Computed values

## La8Sn5Te in I-4, No. 82, Vac_La^{0} defect (site 1 of 2), calculated in a cell of 28 atoms
hybrid DFT (HSE06) results
density of states within about 0.4 eV of the Fermi level: 0.481 states/eV per atom

## BaNi4O8 in R-3m, No. 166, Sn_Ni defect (site 1 of 2), site fraction 1/8
hybrid DFT (HSE06) results
remark: doubtful: the cells may differ in a second way, such as a distortion that only some of them made, so their differences needn't come from the stated change
density of states within about 0.4 eV of the Fermi level: 0.007 states/eV per atom

## GePb8C3 in P3m1, No. 156, under biaxial strain of +0.5% in the (0001) plane
rev-vdW-DF2 results
density of states within about 0.4 eV of the Fermi level: 0.433 states/eV per atom
energy relative to the unstrained cell: 0.246 meV/atom
mean in-plane stress, positive in tension: 0.463 GPa

## ZrPt4Pd in Cmcm
DFT (LDA) results
density of states within about 0.4 eV of the Fermi level: 0.642 states/eV per atom

## Sc4RuCu2Ga in R-3m, No. 166
r²SCAN+SOC results
density of states within about 0.4 eV of the Fermi level: 0.556 states/eV per atom

## Co4CdInGe4 in C2/m
HISS results
density of states within about 0.4 eV of the Fermi level: 0.375 states/eV per atom

## AuCu3Al2 in C2/c
DFT-PBEsol results
density of states within about 0.4 eV of the Fermi level: 0.212 states/eV per atom

## Hf2Ta2Se7Te in Pm, No. 6
TM results
density of states within about 0.4 eV of the Fermi level: 0.392 states/eV per atom

## V3WSi2C6 in P3m1, P3m1 order with 17% unlike pairs
rMS-RPBEl results
remark: doubtful: the average over energy may be far from the value at the Fermi level itself, and can even change the other way
density of states within about 0.4 eV of the Fermi level: 0.466 states/eV per atom

## L21 ZrAu2In, Zr_In^{0} defect, calculated in a cell of 32 atoms
DFT-PBEsol results
density of states within about 0.4 eV of the Fermi level: 0.439 states/eV per atom

## V2Ir3Al in P4/mmm, No. 123
rVV10 results
density of states within about 0.4 eV of the Fermi level: 0.780 states/eV per atom

## rock-salt ZnTe
SCAN results
density of states within about 0.4 eV of the Fermi level: 0.447 states/eV per atom

## Ti3W2Rh in I4/mmm, No. 139, I4/mmm ordered phase, 56% dissimilar pairs
DFT-PBEsol results
density of states within about 0.4 eV of the Fermi level: 0.864 states/eV per atom

## enargite-type Cu3SbS4, Ti_Sb defect, site fraction 1/4
DFT-PBEsol results
density of states within about 0.4 eV of the Fermi level: 0.358 states/eV per atom

## Ti3TaRu2 in P4/mmm, No. 123, Vac_Ti^{0} defect (8-fold site), calculated in a cell of 24 atoms
OFR2 results
density of states within about 0.4 eV of the Fermi level: 0.781 states/eV per atom

## HfNiGe2 in P4/nmm
HISS results
density of states within about 0.4 eV of the Fermi level: 0.395 states/eV per atom

## Nb2W2CN2 in P1, No. 1
DFT-PBEsol results
density of states within about 0.4 eV of the Fermi level: 0.353 states/eV per atom
energy relative to the Imm2 order: -15.96 meV/atom

## Ta3B2 in P4/mbm, No. 127, S_B defect, site fraction 1/12
r²SCAN+SOC results
density of states within about 0.4 eV of the Fermi level: 0.231 states/eV per atom

## Hf3Ta4N7 in C2/m
hybrid DFT (HSE06) results
density of states within about 0.4 eV of the Fermi level: 0.185 states/eV per atom

## Ta3Si2 in P4/mbm, No. 127, H_i^{0} defect, calculated in a cell of 30 atoms
DFT-PBEsol results
density of states within about 0.4 eV of the Fermi level: 0.523 states/eV per atom

## BaAg2SbAs in P4/mmm, No. 123, 2/2 superlattice
DFT (r2SCAN) results
density of states within about 0.4 eV of the Fermi level: 0.317 states/eV per atom

## Sn2Si11C in Imm2, No. 44
hybrid DFT (HSE06) results
density of states within about 0.4 eV of the Fermi level: 0.063 states/eV per atom

## LaY2In9 in P4/mmm, No. 123, Ta_Y defect, site fraction 1/4
DFT (r2SCAN) results
density of states within about 0.4 eV of the Fermi level: 0.435 states/eV per atom

## TaCu6Al5 in Cmmm, No. 65
SG4 results
density of states within about 0.4 eV of the Fermi level: 0.393 states/eV per atom